Simulation summary

Task: estimate the r2SCAN+rVV10 result for TlUCl$_{6}$ (C2/m).
Answer: net moment 0.00 μB per atom

Task: estimate the r2SCAN meta-GGA result for GdAlO3 (Pm-3m).
Answer: net moment 0.00 μB per atom

Task: estimate the r2SCAN meta-GGA result for Pt$_{4}$NiCu$_{5}$ (C2/m).
Answer: net moment 0.15 μB per atom

Task: estimate the r2SCAN meta-GGA result for Zn$_{8}$P$_{12}$ON$_{24}$ (P$\bar{4}$3m).
Answer: net moment 0.00 μB per atom

Task: estimate the r2SCAN+U+rVV10 result for KMo2O2Cl7 (C2/c).
Answer: net moment 0.17 μB per atom

Q: What does r2SCAN+rVV10 give for K2NiTiSe4 (C2/c)?
A: The net moment is 0.00 μB per atom.

Q: What does AK13 give for Ca2NiN2 (I4/mmm)?
A: The net moment is 0.00 μB per atom.

Task: estimate the r2SCAN meta-GGA result for Ti$_{3}$Fe$_{2}$Ni (P4/mmm).
Answer: net moment 0.16 μB per atom

Task: estimate the r2SCAN meta-GGA result for Ac$_{2}$AsSe (R$\bar{3}$m).
Answer: net moment 0.00 μB per atom

Q: What does r2SCAN+U+rVV10 give for RbYFeBr$_{6}$ (C2)?
A: The net moment is 0.00 μB per atom.

Task: estimate the r2SCAN meta-GGA result for Sc$_{5}$Si$_{6}$ (Cmmm).
Answer: net moment 0.00 μB per atom

Task: estimate the r2SCAN meta-GGA result for Nb$_{6}$InSi (Pmna).
Answer: net moment 0.00 μB per atom

Q: What does r2SCAN meta-GGA give for CeMgAg (P$\bar{6}$2m)?
A: The net moment is 0.49 μB per atom.

Task: estimate the r2SCAN+D4 result for Sb$_{2}$S$_{3}$ (antimony trisulfide) (R$\bar{3}$m).
Answer: net moment 0.00 μB per atom

Task: estimate the r2SCAN+U result for FeTi$_{5}$(PO$_{4}$)$_{6}$ (P1).
Answer: net moment 0.00 μB per atom

Task: estimate the DFT (PBEsol) result for a freestanding sheet of VBr$_{3}$ (vanadium(III) bromide).
Answer: net moment 0.50 μB per atom